intermetallic Fe₂Ni₆Rh (C2/m); r2SCAN; electrons per atom (filled shells, Fe 3d) 6.6; band centre from the Fermi level (filled shells, Fe 3d) -3.49 eV; electrons per atom (filled shells, Ni 3d) 8.8; band centre from the Fermi level (filled shells, Ni 3d) -2.33 eV; electrons per atom (filled shells, Rh 4d) 8.4; band centre from the Fermi level (filled shells, Rh 4d) -3.21 eV
thallium cadmium nickel fluoride Tl₃Cd₂NiF₉ (P3̄m1); r2SCAN+U; electrons per atom (filled shells, Tl 6s) 1.9; band centre from the valence band top (filled shells, Tl 6s) -2.08 eV; electrons per atom (filled shells, Tl 6p) 0.5; band centre from the valence band top (filled shells, Tl 6p) -2.90 eV; electrons per atom (filled shells, Cd 4d) 9.9; band centre from the valence band top (filled shells, Cd 4d) -5.65 eV
thallium zirconium fluoride Tl₃ZrF₇ (R3m); r2SCAN; electrons per atom (filled shells, Tl 6s) 1.8; band centre from the valence band top (filled shells, Tl 6s) -1.82 eV; electrons per atom (filled shells, Tl 6p) 0.4; band centre from the valence band top (filled shells, Tl 6p) -2.90 eV; electrons per atom (filled shells, Zr 4d) 1.5; band centre from the valence band top (filled shells, Zr 4d) -3.90 eV
intermetallic Y₈RuIn₂ (C2/m); r2SCAN; electrons per atom (filled shells, In 5p) 2.6; band centre from the Fermi level (filled shells, In 5p) -1.82 eV
barium palladium fluoride BaPdF₅ (C2/c); r2SCAN; electrons per atom (filled shells, Ba 5p) 6.0; band centre from the valence band top (filled shells, Ba 5p) -10.49 eV; electrons per atom (filled shells, Pd 4d) 7.9; band centre from the valence band top (filled shells, Pd 4d) -2.86 eV; electrons per atom (filled shells, F 2p) 5.6; band centre from the valence band top (filled shells, F 2p) -3.58 eV
HfNiZnAl (F-43m); r2SCAN; electrons per atom (filled shells, Hf 5d) 3.6; band centre from the Fermi level (filled shells, Hf 5d) -3.12 eV; electrons per atom (filled shells, Ni 3d) 8.9; band centre from the Fermi level (filled shells, Ni 3d) -2.41 eV; electrons per atom (filled shells, Zn 3d) 9.9; band centre from the Fermi level (filled shells, Zn 3d) -8.37 eV
intermetallic Zr₂NbAl (Cmcm); r2SCAN; electrons per atom (filled shells, Zr 4d) 3.1; band centre from the Fermi level (filled shells, Zr 4d) -1.50 eV; electrons per atom (filled shells, Nb 4d) 4.4; band centre from the Fermi level (filled shells, Nb 4d) -1.24 eV; electrons per atom (filled shells, Al 3p) 2.3; band centre from the Fermi level (filled shells, Al 3p) -2.12 eV
LaCu2Sn2 (C2/m); r2SCAN; electrons per atom (filled shells, Sn 5s) 1.4; band centre from the Fermi level (filled shells, Sn 5s) -7.60 eV; electrons per atom (filled shells, Sn 5p) 3.0; band centre from the Fermi level (filled shells, Sn 5p) -2.79 eV
barium palladium sulfide Ba₆Pd₂S (P2₁/c); r2SCAN; electrons per atom (filled shells, Ba 5p) 6.0; band centre from the Fermi level (filled shells, Ba 5p) -14.43 eV; electrons per atom (filled shells, Pd 4d) 9.7; band centre from the Fermi level (filled shells, Pd 4d) -2.67 eV; electrons per atom (filled shells, S 3p) 5.5; band centre from the Fermi level (filled shells, S 3p) -3.78 eV
Y2PdSn4 (Amm2); r2SCAN; electrons per atom (filled shells, Y 4d) 2.1; band centre from the Fermi level (filled shells, Y 4d) -2.21 eV; electrons per atom (filled shells, Pd 4d) 9.3; band centre from the Fermi level (filled shells, Pd 4d) -3.68 eV; electrons per atom (filled shells, Sn 5s) 1.4; band centre from the Fermi level (filled shells, Sn 5s) -7.61 eV
rubidium scandium tin telluride RbScSnTe₃ (P2₁/m); r2SCAN+rVV10; electrons per atom (filled shells, Rb 4p) 6.0; band centre from the valence band top (filled shells, Rb 4p) -11.91 eV; electrons per atom (filled shells, Sc 3d) 1.6; band centre from the valence band top (filled shells, Sc 3d) -2.33 eV; electrons per atom (filled shells, Sn 5s) 1.7; band centre from the valence band top (filled shells, Sn 5s) -6.78 eV
RhAsTe (Pca2₁); r2SCAN; electrons per atom (filled shells, Rh 4d) 8.2; band centre from the valence band top (filled shells, Rh 4d) -2.64 eV; electrons per atom (filled shells, As 4s) 1.7; band centre from the valence band top (filled shells, As 4s) -10.87 eV; electrons per atom (filled shells, As 4p) 3.4; band centre from the valence band top (filled shells, As 4p) -3.27 eV
intermetallic Zn₂Ga₄Al₃ (P3m1); r2SCAN; electrons per atom (filled shells, Al 3p) 2.1; band centre from the Fermi level (filled shells, Al 3p) -4.64 eV
cesium nickel hafnium sulfide CsNiHfS₃ (P1̄); r2SCAN; electrons per atom (filled shells, Cs 5p) 6.0; band centre from the valence band top (filled shells, Cs 5p) -9.14 eV; electrons per atom (filled shells, Ni 3d) 8.7; band centre from the valence band top (filled shells, Ni 3d) -1.92 eV; electrons per atom (filled shells, Hf 5d) 2.7; electrons per atom (filled shells, S 3p) 4.8
potassium thallium silver chloride KTlAgCl₃ (P2₁/m); r2SCAN+rVV10; electrons per atom (filled shells, K 3p) 6.0; band centre from the valence band top (filled shells, K 3p) -11.75 eV; electrons per atom (filled shells, Tl 6s) 1.9; band centre from the valence band top (filled shells, Tl 6s) -3.06 eV; electrons per atom (filled shells, Tl 6p) 0.8; electrons per atom (filled shells, Ag 4d) 9.9
CaZrRh2 (P4/mmm); r2SCAN; electrons per atom (filled shells, Zr 4d) 2.9; band centre from the Fermi level (filled shells, Zr 4d) -3.03 eV; electrons per atom (filled shells, Rh 4d) 8.5; band centre from the Fermi level (filled shells, Rh 4d) -2.59 eV
intermetallic TaRu₃Al₂ (P4/mmm); r2SCAN; electrons per atom (filled shells, Ta 5d) 3.7; band centre from the Fermi level (filled shells, Ta 5d) -3.49 eV; electrons per atom (filled shells, Ru 4d) 7.5; band centre from the Fermi level (filled shells, Ru 4d) -2.52 eV; electrons per atom (filled shells, Al 3p) 2.1; band centre from the Fermi level (filled shells, Al 3p) -3.68 eV
La2Cu2Au3 (Cmcm); r2SCAN; electrons per atom (filled shells, La 5d) 2.3; band centre from the Fermi level (filled shells, La 5d) -2.82 eV; electrons per atom (filled shells, La 4f) 0.2; band centre from the Fermi level (filled shells, La 4f) -2.45 eV; electrons per atom (filled shells, Cu 3d) 9.8; band centre from the Fermi level (filled shells, Cu 3d) -2.68 eV
C₁₄H₈Mn₂MoN₁₂ (P1̄); r2SCAN+rVV10; electrons per atom (filled shells, N 2p) 3.7; band centre from the valence band top (filled shells, N 2p) -4.86 eV; electrons per atom (filled shells, H 1s) 0.6; band centre from the valence band top (filled shells, H 1s) -7.86 eV
Ag2Al (Pnma); r2SCAN; electrons per atom (filled shells, Ag 4d) 9.8; band centre from the Fermi level (filled shells, Ag 4d) -5.56 eV; electrons per atom (filled shells, Al 3p) 2.6; band centre from the Fermi level (filled shells, Al 3p) -3.73 eV
intermetallic Y₂ScIn₃ (P4/mmm); r2SCAN; electrons per atom (filled shells, Y 4d) 2.2; band centre from the Fermi level (filled shells, Y 4d) -2.03 eV; electrons per atom (filled shells, Sc 3d) 1.9; band centre from the Fermi level (filled shells, Sc 3d) -1.72 eV; electrons per atom (filled shells, In 5s) 1.2; band centre from the Fermi level (filled shells, In 5s) -6.03 eV
BaLa₅Cr₅TiO₁₈ (P3); r2SCAN+U; electrons per atom (filled shells, Ba 5p) 5.8; band centre from the valence band top (filled shells, Ba 5p) -10.89 eV; electrons per atom (filled shells, La 5d) 1.1; band centre from the valence band top (filled shells, La 5d) -3.56 eV; electrons per atom (filled shells, La 4f) 0.2; band centre from the valence band top (filled shells, La 4f) -2.63 eV
Cs3I2Cl (P-3m1); r2SCAN+rVV10; electrons per atom (filled shells, Cs 5p) 6.0; band centre from the valence band top (filled shells, Cs 5p) -6.82 eV; electrons per atom (filled shells, I 5p) 5.8; band centre from the valence band top (filled shells, I 5p) -0.31 eV; electrons per atom (filled shells, Cl 3p) 5.8; band centre from the valence band top (filled shells, Cl 3p) -1.21 eV
Ti4AlSn (C2/m); r2SCAN; electrons per atom (filled shells, Ti 3d) 2.9; band centre from the Fermi level (filled shells, Ti 3d) -1.21 eV; electrons per atom (filled shells, Al 3p) 2.6; band centre from the Fermi level (filled shells, Al 3p) -2.47 eV; electrons per atom (filled shells, Sn 5s) 1.3; band centre from the Fermi level (filled shells, Sn 5s) -8.21 eV